DFT results

At the r²SCAN level, SrCaCu2P2 (P-3m1) shows a convex hull distance ΔE_hull of 1 meV atom⁻¹, an atomisation energy per atom of 4.05 eV atom⁻¹, a density of states at the Fermi level of 0.05 per eV per atom, a γ_bare of 0.66 mJ/(mol K²) and a theoretical density of 4.50 g/cc.
At the r²SCAN level, LaCo3 (R-3m) shows a convex hull distance ΔE_hull of 0.0 meV atom⁻¹, an atomisation energy per atom of 4.56 eV atom⁻¹, a density of states at the Fermi level of 0.81 per eV per atom, a γ_bare of 7.60 mJ/(mol K²) and a theoretical density of 7.24 g/cc.
According to r²SCAN, rhombohedral Zr5Sc3N8 (No. 166) has a convex hull distance ΔE_hull of 7 meV atom⁻¹, an atomisation energy per atom of 6.99 eV atom⁻¹, a density of states at the Fermi level of 0.24 per eV per atom, a γ_bare of 9.0 mJ/(mol K²) and a theoretical density of 6.19 g/cc.
According to r²SCAN, tetragonal GaInCa2 (No. 123) has a convex hull distance ΔE_hull of 49 meV atom⁻¹, an atomisation energy per atom of 2.86 eV atom⁻¹, a density of states at the Fermi level of 0.45 per eV per atom, a γ_bare of 4.28 mJ/(mol K²) and a theoretical density of 4.16 g/cc.
According to r²SCAN, Co3Ni2Ir4 (C2/m) has a convex hull distance ΔE_hull of 66 meV atom⁻¹, an atomisation energy per atom of 5.72 eV atom⁻¹, a density of states at the Fermi level of 0.95 per eV per atom, a γ_bare of 20.07 mJ/(mol K²), a theoretical density of 15.62 g/cc and an energy of formation including the spin-orbit interaction of 0.044 eV atom⁻¹.
At the r²SCAN level, monoclinic InRhLi4 (No. 11) shows a convex hull distance ΔE_hull of 29 meV atom⁻¹, an atomisation energy per atom of 2.61 eV atom⁻¹, a density of states at the Fermi level of 0.39 per eV per atom, a γ_bare of 5.52 mJ/(mol K²) and a theoretical density of 4.40 g/cc.
At the r²SCAN level, tetragonal IrRuCaB2 (No. 119) shows a convex hull distance ΔE_hull of 38 meV atom⁻¹, an atomisation energy per atom of 6.14 eV atom⁻¹, a density of states at the Fermi level of 0.29 per eV per atom, a γ_bare of 3.45 mJ/(mol K²), a theoretical density of 7.65 g/cc and an energy of formation including the spin-orbit interaction of -0.554 eV atom⁻¹.
At the r²SCAN level, orthorhombic NbSi (No. 19) shows a convex hull distance ΔE_hull of 110 meV atom⁻¹, an atomisation energy per atom of 6.09 eV atom⁻¹, a density of states at the Fermi level of 0.36 per eV per atom, a γ_bare of 1.70 mJ/(mol K²) and a theoretical density of 6.39 g/cc.
According to r²SCAN, trigonal Mn8VHf3 (No. 156) has a convex hull distance ΔE_hull of 49 meV atom⁻¹, an atomisation energy per atom of 4.27 eV atom⁻¹, a density of states at the Fermi level of 0.47 per eV per atom, a γ_bare of 13.2 mJ/(mol K²), a theoretical density of 9.20 g/cc and an energy of formation including the spin-orbit interaction of -0.138 eV atom⁻¹.
At the r²SCAN level, CaY2Mg5 (I4/mmm) shows a convex hull distance ΔE_hull of 51 meV atom⁻¹, an atomisation energy per atom of 2.43 eV atom⁻¹, a density of states at the Fermi level of 0.68 per eV per atom, a γ_bare of 12.80 mJ/(mol K²) and a theoretical density of 2.61 g/cc.
According to r²SCAN, tetragonal Al2NiCo (No. 123) has a convex hull distance ΔE_hull of 0.0 meV atom⁻¹, an atomisation energy per atom of 4.76 eV atom⁻¹, a density of states at the Fermi level of 0.25 per eV per atom, a γ_bare of 2.40 mJ/(mol K²) and a theoretical density of 6.11 g/cc.
At the r²SCAN level, triclinic Mo2W4V (No. 2) shows a convex hull distance ΔE_hull of 14 meV atom⁻¹, an atomisation energy per atom of 6.88 eV atom⁻¹, a density of states at the Fermi level of 0.40 per eV per atom, a γ_bare of 6.65 mJ/(mol K²), a theoretical density of 15.01 g/cc and an energy of formation including the spin-orbit interaction of -0.046 eV atom⁻¹.
At the r²SCAN level, orthorhombic Rh6Fe5Mg (No. 71) shows a convex hull distance ΔE_hull of 0.0 meV atom⁻¹, an atomisation energy per atom of 5.11 eV atom⁻¹, a density of states at the Fermi level of 0.53 per eV per atom, a γ_bare of 15.0 mJ/(mol K²) and a theoretical density of 9.38 g/cc.
At the r²SCAN level, hexagonal RhMg6Sb2 (No. 189) shows a convex hull distance ΔE_hull of 56 meV atom⁻¹, an atomisation energy per atom of 2.69 eV atom⁻¹, a density of states at the Fermi level of 0.36 per eV per atom, a γ_bare of 7.56 mJ/(mol K²), a theoretical density of 4.19 g/cc and an energy of formation including the spin-orbit interaction of -0.384 eV atom⁻¹.
At the r²SCAN level, tetragonal Pd4Sr2GeP3 (No. 115) shows a convex hull distance ΔE_hull of 74 meV atom⁻¹, an atomisation energy per atom of 4.22 eV atom⁻¹, a density of states at the Fermi level of 0.54 per eV per atom, a γ_bare of 12.7 mJ/(mol K²) and a theoretical density of 6.90 g/cc.
According to r2SCAN+rVV10, tetragonal AlIn2Se4 (No. 121) has a convex hull distance ΔE_hull of 101 meV atom⁻¹, an atomisation energy per atom of 3.53 eV atom⁻¹, a density of states at the Fermi level of 0.34 per eV per atom, a γ_bare of 5.67 mJ/(mol K²) and a theoretical density of 4.79 g/cc.
At the r²SCAN level, Ti5CoPd4 (Pmm2) shows a convex hull distance ΔE_hull of 60 meV atom⁻¹, an atomisation energy per atom of 4.92 eV atom⁻¹, a density of states at the Fermi level of 0.90 per eV per atom, a γ_bare of 21.2 mJ/(mol K²) and a theoretical density of 7.96 g/cc.
According to r2SCAN+U, orthorhombic Ti4Sr4O11 (No. 38) has a convex hull distance ΔE_hull of 44 meV atom⁻¹, a density of states at the Fermi level of 0.17 per eV per atom, a γ_bare of 7.8 mJ/(mol K²) and a theoretical density of 4.93 g/cc.
At the r²SCAN level, trigonal GaMoTaC (No. 164) shows a convex hull distance ΔE_hull of 83 meV atom⁻¹, an atomisation energy per atom of 6.36 eV atom⁻¹, a density of states at the Fermi level of 0.43 per eV per atom, a γ_bare of 4.08 mJ/(mol K²), a theoretical density of 10.86 g/cc and an energy of formation including the spin-orbit interaction of -0.354 eV atom⁻¹.
At the r²SCAN level, Cu3ZnTe4 (P-43m) shows a convex hull distance ΔE_hull of 83 meV atom⁻¹, an atomisation energy per atom of 2.91 eV atom⁻¹, a density of states at the Fermi level of 0.55 per eV per atom, a γ_bare of 10.32 mJ/(mol K²), a theoretical density of 6.62 g/cc and an energy of formation including the spin-orbit interaction of -0.127 eV atom⁻¹.
At the r²SCAN level, SrFePdP (P4/nmm) shows a convex hull distance ΔE_hull of 187 meV atom⁻¹, an atomisation energy per atom of 4.14 eV atom⁻¹, a density of states at the Fermi level of 0.33 per eV per atom, a γ_bare of 3.16 mJ/(mol K²) and a theoretical density of 5.91 g/cc.
At the r²SCAN level, monoclinic ZnPt3Ba3 (No. 12) shows a convex hull distance ΔE_hull of 45 meV atom⁻¹, an atomisation energy per atom of 4.30 eV atom⁻¹, a density of states at the Fermi level of 0.36 per eV per atom, a γ_bare of 5.95 mJ/(mol K²), a theoretical density of 9.25 g/cc and an energy of formation including the spin-orbit interaction of -0.731 eV atom⁻¹.
According to r²SCAN, ScMgAl2 (Cmcm) has a convex hull distance ΔE_hull of 77 meV atom⁻¹, an atomisation energy per atom of 3.55 eV atom⁻¹, a density of states at the Fermi level of 0.32 per eV per atom, a γ_bare of 3.00 mJ/(mol K²) and a theoretical density of 2.75 g/cc.
According to r²SCAN, Zr3InB (Pm-3m) has a convex hull distance ΔE_hull of 39 meV atom⁻¹, an atomisation energy per atom of 5.64 eV atom⁻¹, a density of states at the Fermi level of 0.55 per eV per atom, a γ_bare of 6.55 mJ/(mol K²) and a theoretical density of 6.56 g/cc.
According to r²SCAN, tetragonal Au3PdTi8 (No. 123) has a convex hull distance ΔE_hull of 51 meV atom⁻¹, an atomisation energy per atom of 4.71 eV atom⁻¹, a density of states at the Fermi level of 0.53 per eV per atom, a γ_bare of 14.9 mJ/(mol K²), a theoretical density of 8.93 g/cc and an energy of formation including the spin-orbit interaction of -0.403 eV atom⁻¹.
According to r²SCAN, tetragonal ZnPd9Zr2 (No. 123) has a convex hull distance ΔE_hull of 2 meV atom⁻¹, an atomisation energy per atom of 4.85 eV atom⁻¹, a density of states at the Fermi level of 0.42 per eV per atom, a γ_bare of 12.0 mJ/(mol K²) and a theoretical density of 10.73 g/cc.
At the r²SCAN level, Ca2Pd2Ge3 (Cmcm) shows a convex hull distance ΔE_hull of 32 meV atom⁻¹, an atomisation energy per atom of 4.16 eV atom⁻¹, a density of states at the Fermi level of 0.30 per eV per atom, a γ_bare of 4.97 mJ/(mol K²) and a theoretical density of 6.18 g/cc.
According to r²SCAN, orthorhombic NiFe2Ge2 (No. 51) has a convex hull distance ΔE_hull of 110 meV atom⁻¹, an atomisation energy per atom of 4.38 eV atom⁻¹, a density of states at the Fermi level of 0.69 per eV per atom, a γ_bare of 8.10 mJ/(mol K²) and a theoretical density of 7.96 g/cc.
At the r²SCAN level, rhombohedral Ag12Pd5Sr2 (No. 166) shows a convex hull distance ΔE_hull of 34 meV atom⁻¹, an atomisation energy per atom of 3.28 eV atom⁻¹, a density of states at the Fermi level of 0.33 per eV per atom, a γ_bare of 14.8 mJ/(mol K²) and a theoretical density of 9.16 g/cc.
According to r²SCAN, orthorhombic Al2CoSc8 (No. 71) has a convex hull distance ΔE_hull of 45 meV atom⁻¹, an atomisation energy per atom of 4.24 eV atom⁻¹, a density of states at the Fermi level of 0.78 per eV per atom, a γ_bare of 20.1 mJ/(mol K²) and a theoretical density of 3.38 g/cc.
At the r²SCAN level, orthorhombic In2Ag2Sr (No. 62) shows a convex hull distance ΔE_hull of 25 meV atom⁻¹, an atomisation energy per atom of 2.81 eV atom⁻¹, a density of states at the Fermi level of 0.50 per eV per atom, a γ_bare of 5.85 mJ/(mol K²) and a theoretical density of 7.02 g/cc.
According to r²SCAN, rhombohedral Cu2Pd4MnTe (No. 166) has a convex hull distance ΔE_hull of 83 meV atom⁻¹, an atomisation energy per atom of 3.96 eV atom⁻¹, a density of states at the Fermi level of 0.35 per eV per atom, a γ_bare of 6.56 mJ/(mol K²), a theoretical density of 10 g/cc and an energy of formation including the spin-orbit interaction of -0.238 eV atom⁻¹.